With r2SCAN+rVV10, we obtain for LiIrBi (P4/nmm) a cell volume V (6 atoms) of 113.4 Å³ and a volume per atom of 18.90 Å³. Calculations on TiFe<sub>3</sub>Co<sub>8</sub>Al<sub>4</sub> (Pm-3m, No. 221) with r²SCAN yield a cell volume V (16 atoms) of 185.0 Å³ and a volume per atom of 11.56 Å³. With r²SCAN, we obtain for CsRbCuF<sub>4</sub> (Cmcm, No. 63) a cell volume V of 503.4 Å³, a number of formula units Z of 4 and a volume per atom of 17.98 Å³. With r²SCAN, we obtain for YCuO<sub>3</sub> (R3m, No. 160) a cell volume V (hexagonal axes) of 183.8 Å³, a number of formula units Z of 3 and a volume per atom of 12.25 Å³. With r²SCAN, we obtain for La<sub>5</sub>YGe<sub>4</sub> (P2<sub>1</sub>/m, No. 11) a cell volume V of 603.4 Å³ and a number of atoms in the cell of 20. Calculations on CrTaO<sub>4</sub> (I4<sub>1</sub>md, No. 109) with r2SCAN+U yield a cell volume V of 261.6 Å³ and a number of atoms in the cell of 24. With PBEsol, we obtain for Ti2Ni7 (C2/m) a cell volume V (Z = 2) of 206.7 Å³. With PBEsol, we obtain for BaAg2S2 (P-3m1) a cell volume V (Z = 1) of 114.0 Å³. Calculations on MgAuAs (P4/nmm, No. 129) with r²SCAN yield a cell volume V of 115.0 Å³ and a number of atoms in the cell of 6. With r2SCAN+rVV10, we obtain for double perovskite Cs<sub>2</sub>NaEuF<sub>6</sub> a cell volume V of 733.6 Å³, a number of atoms in the cell of 40 and a volume per atom of 18.34 Å³. Calculations on Na<sub>2</sub>Li<sub>2</sub>Ba (I4/mmm, No. 139) with PBE yield a cell volume V (Z = 2) of 371.2 Å³. With r2SCAN+U, we obtain for BaCu3Ti4O12 (Im-3) a cell volume V (Z = 2) of 421.2 Å³. With HSE06, we obtain for TiGa<sub>2</sub>Al (I-4m2, No. 119) a cell volume V of 124.2 Å³ and a number of atoms in the cell of 8. With LDA, we obtain for MgZrSe<sub>2</sub> (P6<sub>3</sub>/mmc, No. 194) a cell volume V of 153.8 Å³ and a number of formula units Z of 2. With r²SCAN, we obtain for V<sub>2</sub>GaSn (P-6m2, No. 187) a cell volume V (Z = 3) of 228.5 Å³ and a volume per atom of 19.04 Å³. Calculations on Mg<sub>3</sub>Ir<sub>2</sub>RhIn<sub>3</sub> (P-62m, No. 189) with LDA yield a cell volume V (Z = 1) of 151.3 Å³ and a volume per atom of 16.81 Å³. With PET-MAD-S 1.6+D3(BJ) (machine-learned potential), we obtain for AgInTeS (I2<sub>1</sub>2<sub>1</sub>2<sub>1</sub>, No. 24) a cell volume V (16 atoms) of 451.8 Å³. Calculations on La<sub>4</sub>CH<sub>2</sub>Br<sub>2</sub> (R-3m, No. 166) with r²SCAN yield a cell volume V (hexagonal axes) of 612.4 Å³ and a number of atoms in the cell of 27. With PET-OMat-S (machine-learned potential), we obtain for ordered Ga<sub>0.5</sub>Al<sub>0.5</sub>P (P-4m2, No. 115) a cell volume V (4 atoms) of 83.51 Å³ and a volume per atom of 20.88 Å³. Calculations on CrPt<sub>6</sub>P (P4/mmm, No. 123) with MACE-MPA-0 (machine-learned potential) yield a cell volume V of 121.0 Å³, a number of formula units Z of 1 and a volume per atom of 15.12 Å³. With OFR2, we obtain for rock-salt ZnTe (Fm-3m, No. 225) a cell volume V (Z = 4) of 181.8 Å³. Calculations on Ge<sub>2</sub>As<sub>2</sub>O (Cmc2<sub>1</sub>, No. 36) with MACE-MPA-0 (machine-learned potential) yield a cell volume V (20 atoms) of 448.3 Å³. Calculations on HfZrSi2 (Amm2) with PBEsol yield a cell volume V of 135.5 Å³ and a number of atoms in the cell of 8. Calculations on Sr<sub>4</sub>PdO<sub>6</sub> (R-3c, No. 167) with r²SCAN yield a cell volume V (hexagonal axes, Z = 6) of 974.8 Å³ and a volume per atom of 14.77 Å³. Calculations on BaPdO<sub>3</sub> (P6<sub>3</sub>mc, No. 186) with PBEsol yield a cell volume V of 148.1 Å³, a number of formula units Z of 2 and a volume per atom of 14.81 Å³. Calculations on Na<sub>4</sub>Be<sub>3</sub>P<sub>3</sub>Br (P-6m2, No. 187) with r2SCAN+rVV10 yield a cell volume V (11 atoms) of 231.1 Å³. Calculations on AgInSeS (R3m, No. 160) with r2SCAN+D4 yield a cell volume V (hexagonal axes, Z = 3) of 251.3 Å³ and a volume per atom of 20.94 Å³. Calculations on RuIr<sub>3</sub> (Pmmm, No. 47) with vdW-DF3-opt2 yield a cell volume V (Z = 1) of 56.44 Å³ and a volume per atom of 14.11 Å³. With PBEsol, we obtain for NiCu<sub>2</sub> (Fmmm, No. 69) a cell volume V of 132.3 Å³ and a number of formula units Z of 4. Calculations on V<sub>4</sub>PtZn (P4/mmm, No. 123) with PBEsol yield a cell volume V (6 atoms) of 81.18 Å³. With r²SCAN, we obtain for PdAu<sub>2</sub>Zn (I4/mmm, No. 139) a cell volume V of 255.4 Å³ and a number of formula units Z of 4. Calculations on Ba<sub>2</sub>ZnBi<sub>2</sub> (Ibam, No. 72) with PBEsol yield a cell volume V of 727.2 Å³, a number of formula units Z of 4 and a volume per atom of 36.36 Å³.